DFT results

Q: What does r2SCAN+rVV10 give for amorphous Hf36Ta33Si31 oxide (remark: a learned potential made the glass)?
A: The electronic dielectric constant is 3.53 and the static relative permittivity is 12.6.